We ran the study of a defect in HSE06 (with r2SCAN's lattice and size correction) on a substitutional hafnium impurity at the gallium site in strontium neodymium gallium oxide (SrNdGaO4) in Aem2 (remark: 4f levels left out) and found that its defect's donor level by HSE06, below the conduction-band bottom is 0.09 eV, its defect's acceptor level by HSE06, above the valence-band top is 5.30 eV and its defect's deepest level by HSE06, from the nearer band edge is 0.09 eV.